Q: What does r²SCAN give for Ti7C3 (space group R-3m)?
A: The bulk modulus K is 137 GPa.

Q: What does r2SCAN+rVV10 give for a random mixed crystal of HgZnTe (62.9% Hg) (space group F-43m)?
A: The enthalpy of mixing is 8.0 meV per atom, the regular-solution coefficient of the mixing energy is 0.068 eV per shared site, the crystallographic density D<sub>x</sub> is 7.20 g/cm3 and the relative volume of mixing ΔV<sub>mix</sub>/V<sub>Vegard</sub> is -0.3 %.